| Compound | Symmetry | Theory | ΔH_f [eV atom⁻¹] |
|---|---|---|---|
| yttrium palladium borocarbide (YPd2B2C) | I4/mmm | DFT-r2SCAN | -0.6 |
| Nb3Ir5 | Amm2 | MACE-MPA-0 (machine-learned potential) | -0.5 |